With r²SCAN with HSE06 band edges, we obtain for interstitial Sr in Sr3Al2P4 (C2/c) (in the growth that favours it most) a formation energy (charge +2, Fermi level at VBM) of 0.79 eV.
With r²SCAN+rVV10 with HSE06 band edges, we obtain for copper-site magnesium in monoclinic CdCu2GeTe2Se2 (C2, monoclinic) (growth conditions giving the lowest defect formation energy) a formation energy (charge +1, Fermi level at VBM) of 0.40 eV and a formation energy (charge 0, Fermi level at VBM) of 1.17 eV.
Calculations on sulfur-site fluorine in tetragonal SnBeAg2S4 (I-4, tetragonal) (growth conditions giving the lowest defect formation energy) with r²SCAN with HSE06 band edges yield a formation energy (charge +1, Fermi level at VBM) of 0.83 eV, a formation energy (charge 0, Fermi level at VBM) of 1.82 eV and a formation energy (charge -1, Fermi level at VBM) of 2.86 eV.
Calculations on Se vacancy in Hg2CdSe3 (Cc) (site 4a at 0.37 0.42 0.12, in the growth that favours it most) with r²SCAN+rVV10 with HSE06 band edges (remark: further charges may be stable) yield a formation energy (charge +2, Fermi level at VBM) of 0.14 eV, a formation energy (charge +1, Fermi level at VBM) of 0.50 eV and a formation energy (charge 0, Fermi level at VBM) of 0.87 eV.
With r²SCAN with HSE06 band edges, we obtain for an oxygen-on-tellurium antisite in tetragonal Pr2O2Te (I4/mmm, tetragonal) (growth conditions giving the lowest defect formation energy) a formation energy (charge 0, Fermi level at VBM) of 1.97 eV.
With r²SCAN+rVV10 with HSE06 band edges, we obtain for Ni on In's site in Ba4In2Te2Se5 (P4/mbm) (in the growth that favours it most) a formation energy (charge +3, Fermi level at VBM) of 1.50 eV, a formation energy (charge +2, Fermi level at VBM) of 1.30 eV, a formation energy (charge +1, Fermi level at VBM) of 0.94 eV, a formation energy (charge 0, Fermi level at VBM) of 1.13 eV, a formation energy (charge -1, Fermi level at VBM) of 1.97 eV and a formation energy (charge -2, Fermi level at VBM) of 4.15 eV.
With r²SCAN+rVV10 with HSE06 band edges, we obtain for a native barium interstitial in orthorhombic ordered BaSe0.25S0.75 (Cmmm, orthorhombic) (growth conditions giving the lowest defect formation energy) (remark: further charges may be stable) a formation energy (charge +2, Fermi level at VBM) of -1.94 eV, a formation energy (charge +1, Fermi level at VBM) of 0.74 eV and a formation energy (charge 0, Fermi level at VBM) of 3.64 eV.
Calculations on lanthanum-site calcium in double perovskite MgLa2GeO6 (growth conditions giving the lowest defect formation energy) with r²SCAN with HSE06 band edges yield a formation energy (charge -1, Fermi level at VBM) of 2.63 eV.
With r²SCAN with HSE06 band edges, we obtain for magnesium-site aluminum in trirutile Ta2MgO6 (growth conditions giving the lowest defect formation energy) (remark: further charges may be stable) a formation energy (charge +1, Fermi level at VBM) of -3.40 eV and a formation energy (charge 0, Fermi level at VBM) of 0.42 eV.
Calculations on a tin-on-silicon antisite in benitoite-type SnBaSi3O9 (growth conditions giving the lowest defect formation energy) with r²SCAN with HSE06 band edges yield a formation energy (charge 0, Fermi level at VBM) of 1.83 eV, a formation energy (charge -1, Fermi level at VBM) of 6.76 eV and a formation energy (charge -2, Fermi level at VBM) of 11.81 eV.
With r²SCAN with HSE06 band edges, we obtain for calcium-site neodymium in tetragonal Ca3BN3 (P4/mmm, tetragonal) (Wyckoff position 1a at (0, 0, 0), chemical potentials most favourable to the defect) (remark: further charges may be stable) a formation energy (charge +1, Fermi level at VBM) of -1.05 eV.
With r²SCAN with HSE06 band edges, we obtain for the hydrogen interstitial in monoclinic La2Si2O7 (C2/m, monoclinic) (growth conditions giving the lowest defect formation energy) a formation energy (charge +1, Fermi level at VBM) of -2.19 eV and a formation energy (charge -1, Fermi level at VBM) of 5.80 eV.
Calculations on tantalum-site titanium in tetragonal TaAlO4 (I41md, tetragonal) (growth conditions giving the lowest defect formation energy) with r²SCAN with HSE06 band edges (remark: further charges may be stable) yield a formation energy (charge +1, Fermi level at VBM) of 2.23 eV, a formation energy (charge 0, Fermi level at VBM) of 1.40 eV, a formation energy (charge -1, Fermi level at VBM) of 2.30 eV and a formation energy (charge -2, Fermi level at VBM) of 6.55 eV.
With r²SCAN+rVV10 with HSE06 band edges, we obtain for Si vacancy in Ge2SiAs3 (C2/m) (in the growth that favours it most) (remark: further charges may be stable) a formation energy (charge 0, Fermi level at VBM) of 1.41 eV, a formation energy (charge -1, Fermi level at VBM) of 1.97 eV and a formation energy (charge -2, Fermi level at VBM) of 2.81 eV.
With r²SCAN with HSE06 band edges, we obtain for oxygen-site fluorine in triclinic Sr2B5O9(OH)·H2O (P1, triclinic) (Wyckoff position 1a at (0.85, 0.21, 0.21), chemical potentials most favourable to the defect) a formation energy (charge +1, Fermi level at VBM) of -1.76 eV and a formation energy (charge -1, Fermi level at VBM) of 5.84 eV.
Calculations on a native oxygen interstitial in rhombohedral V2Mg3O8 (R-3m, rhombohedral) (growth conditions giving the lowest defect formation energy) with r²SCAN with HSE06 band edges yield a formation energy (charge +3, Fermi level at VBM) of 1.09 eV, a formation energy (charge +2, Fermi level at VBM) of 1.15 eV, a formation energy (charge +1, Fermi level at VBM) of 1.74 eV, a formation energy (charge 0, Fermi level at VBM) of 3.44 eV, a formation energy (charge -1, Fermi level at VBM) of 7.03 eV and a formation energy (charge -2, Fermi level at VBM) of 10.89 eV.
Calculations on lanthanum-site zirconium in hexagonal SnCuLa3Se7 (P63, hexagonal) (growth conditions giving the lowest defect formation energy) with r²SCAN+rVV10 with HSE06 band edges yield a formation energy (charge +1, Fermi level at VBM) of 0.16 eV, a formation energy (charge 0, Fermi level at VBM) of 1.81 eV and a formation energy (charge -1, Fermi level at VBM) of 3.53 eV.
With r²SCAN with HSE06 band edges, we obtain for a chlorine-on-oxygen antisite in monoclinic Hg2SrO2Cl2 (P21/c, monoclinic) (position 4e, fractional coordinates 0.33, 0.08, 1.0, with the crystal's decomposition phases as atomic reservoirs) a formation energy (charge -1, Fermi level at VBM) of 3.93 eV.
With r²SCAN with HSE06 band edges, we obtain for a niobium vacancy defect in orthorhombic NbMg2LaN4 (Pmn21, orthorhombic) (growth conditions giving the lowest defect formation energy) (remark: further charges may be stable) a formation energy (charge +2, Fermi level at VBM) of 3.07 eV, a formation energy (charge +1, Fermi level at VBM) of 3.90 eV, a formation energy (charge 0, Fermi level at VBM) of 6.17 eV, a formation energy (charge -1, Fermi level at VBM) of 8.35 eV and a formation energy (charge -2, Fermi level at VBM) of 11.34 eV.
With r²SCAN with HSE06 band edges, we obtain for a native oxygen interstitial in zincospiroffite (Zn2Te3O8) (growth conditions giving the lowest defect formation energy) (remark: further charges may be stable) a formation energy (charge 0, Fermi level at VBM) of 1.16 eV and a formation energy (charge -2, Fermi level at VBM) of 6.38 eV.
With r²SCAN+rVV10 with HSE06 band edges, we obtain for N on Te's site in Cd4ZnTe5 (R3m) (site 3a at 0 0 0.95, in the growth that favours it most) a formation energy (charge +1, Fermi level at VBM) of 4.04 eV, a formation energy (charge 0, Fermi level at VBM) of 3.30 eV and a formation energy (charge -1, Fermi level at VBM) of 3.37 eV.
With r²SCAN with HSE06 band edges, we obtain for Zn on Sr's site in Sr2ZnSi2O7 (P-421m) (in the growth that favours it most) a formation energy (charge +1, Fermi level at VBM) of 0.43 eV, a formation energy (charge 0, Fermi level at VBM) of 1.36 eV, a formation energy (charge -1, Fermi level at VBM) of 6.13 eV and a formation energy (charge -2, Fermi level at VBM) of 11.26 eV.
With r²SCAN with HSE06 band edges, we obtain for arsenic-site silicon in tetragonal MgAs2 (I4122, tetragonal) (growth conditions giving the lowest defect formation energy) a formation energy (charge +3, Fermi level at VBM) of 1.76 eV, a formation energy (charge +2, Fermi level at VBM) of 1.67 eV, a formation energy (charge +1, Fermi level at VBM) of 1.52 eV, a formation energy (charge 0, Fermi level at VBM) of 1.94 eV and a formation energy (charge -1, Fermi level at VBM) of 2.59 eV.
With r²SCAN+rVV10 with HSE06 band edges, we obtain for a tellurium-on-sulfur antisite in orthorhombic ordered CdTe0.75S0.25 (Pmm2, orthorhombic) (growth conditions giving the lowest defect formation energy) (remark: Its formation energy is below zero at every Fermi level, so either the crystal takes up this defect in bulk, or a competing phase that would limit it isn't listed) a formation energy (charge 0, Fermi level at VBM) of -0.13 eV.